Computed values

ScGaN2 (Pmc21) by DFT-r2SCAN → cell volume 102.2 Å³, number of atoms in the cell 8, volume per atom 12.78 Å³
orthorhombic Al₄LaSr (Pmma, orthorhombic) by DFT-r2SCAN → cell volume (12 atoms) 294.8 Å³